First-principles data

Calculations on Sc2Pd8Te (space group P4/mmm) with r²SCAN yield a scandium 3d occupation number per atom of 1.7, a DOS-weighted average of E − EF over occupied Sc 3d states of -2.78 eV, a palladium 4d occupation number per atom of 9.3, a DOS-weighted average of E − EF over occupied Pd 4d states of -3.05 eV, a tellurium 5s occupation number per atom of 1.7 and a DOS-weighted average of E − EF over occupied Te 5s states of -12.87 eV. Calculations on Ca2Pt3Al9 (space group Cmcm, no. 63) with r²SCAN yield a platinum 5d occupation number per atom of 9.0, a DOS-weighted average of E − EF over occupied Pt 5d states of -4.60 eV, an aluminum 3p occupation number per atom of 2.3 and a DOS-weighted average of E − EF over occupied Al 3p states of -3.74 eV.